Computed values

Compound & Symmetry & Case & Method & Remark & Result \\
\hline
beta-Li3TaO4 & C2/c & Mn replacing Li, 8f site at (0.18, 0.38, 0.36) & r²SCAN with HSE06 band edges & - & full width at half maximum of the emission band at 300 K for electron capture at charge +2 0.85 eV \\
CsCdAsO4 & R-3 & - & DFT (r2SCAN) & - & ab-plane hole mass 5.6 m_e \\
Zr5CuSb3 & P63/mcm & - & DFT (r2SCAN) & - & reflectance at 450 nm 41 %; reflectance at 550 nm 51 %; reflectance at 633 nm 50 %; reflectance at 650 nm 50 % \\
SrSnOTe & Pnma & - & r²SCAN+rVV10 & without LO-TO splitting & top zone-centre optical mode 574 cm^-1 \\